Calculated properties

r²SCAN+rVV10 gives palladium difluoride [P2_1/c] a Bader partial charge averaged over Pd sites of 1.19 e and a Bader partial charge averaged over F sites of -0.59 e. DFT (r2SCAN) predicts that SrIn3Sn [Cmcm] has a Bader partial charge averaged over Sr sites of 1.44 e, a Bader partial charge averaged over In sites of -0.27 e and a Bader partial charge averaged over Sn sites of -0.63 e. DFT (r2SCAN) predicts that Fe2Ni9Ag [P4/mmm] has a Bader partial charge averaged over Fe sites of 0.52 e, a Bader partial charge averaged over Ni sites of -0.09 e and a Bader partial charge averaged over Ag sites of -0.18 e. DFT (r2SCAN) predicts that Sr4ZnTi3O12 [Im-3m] has a Bader partial charge averaged over Sr sites of 1.64 e, a Bader partial charge averaged over Zn sites of 1.49 e, a Bader partial charge averaged over Ti sites of 2.32 e and a Bader partial charge averaged over O sites of -1.25 e.